Sr2Zn5Ga3 (P-4m2) by r²SCAN -> plasma frequency 5.39 eV, rms Fermi velocity 7.28 ×10⁵ m/s, resistivity times mean free path 13.0 ×10⁻¹⁶ Ω m², lowest plasma frequency 4.64 eV, highest plasma frequency 5.73 eV, resistivity times mean free path along best axis 11.2 ×10⁻¹⁶ Ω m²
rhombohedral Sn3AsO4F3 (R3, #146) by r²SCAN -> formation energy -1.8 eV/atom
triclinic C26H32N4NiO4P2S4 (P-1, #2) by r2SCAN+rVV10 shifted to the HSE06 gap -> refractive index at long wavelengths 1.79, electronic permittivity 3.21, refractive index at 589 nm 1.84, birefringence at long wavelengths 0.198, birefringence at 589 nm 0.222, Abbe number 25
cubic Co3Si (Fm-3m, #225) by r²SCAN -> wavelength (dip in reflectance) 410 nm, reflectance (dip in reflectance) 40 %
tetragonal CoAg8 (I4/mmm, #139) by PET-OMat-S (machine-learned potential) -> formation energy 0.2 eV/atom
hexagonal Rn (P63/mmc, #194) by DD-r2SCANH -> calculated smallest direct gap 8.275 eV
BaCu4Ga2 (I4/mcm) by r²SCAN -> daylight through a 10 nm film 42 %, width of hyperbolic range 0.00 eV, mean interband ε2 from 800 to 2500 nm 34
orthorhombic bismuth uranate (Bi2UO6) (Immm, #71), (101) slab by r²SCAN (remark: perhaps lowered by a distortion) -> surface energy 0.4 J/m2
LiMgSb (P42/mmc) by r2SCAN+rVV10 -> formation energy -0.7 eV/atom
tetragonal Rh2InSn (P4/mmm, #123) by PET-OMAD-S (machine-learned potential) -> volume 16 Å³/atom
hexagonal TiCrGe (11-21) (P-62m, #189) by r²SCAN -> surface energy 1.8 J/m2
triclinic Ge2O3F2 (110) (P-1, #2), O-terminated, with F (out of GeF), half a plane of F, Ge (out of GeF), Ge, O and O beneath, from the bulk band edges by r²SCAN -> surface electron affinity 6.0 eV